Computed values

| Compound | Space group | System | Method | Remark | Result |
|---|---|---|---|---|---|
| CuBiLa₂S₅(101) surface | No. 62 | LaS termination above Bi, from the bulk band edges | HSE06 | - | surface ionization potential 5.54 eV |
| Cu6Hg3As4S12 | R3 | Cu on As's site, site 9b at 0.17 0.12 0.99, in the growth that favours it most | r2SCAN with HSE06 band edges | further charges may be stable | defect formation enthalpy with the Fermi energy at midgap 0.65 eV |